First-principles data

Task: estimate the r2SCAN result for LaHg2 (P6/mmm, no. 191).
Answer: unit cell volume 79.62 Å³ and number of formula units Z 1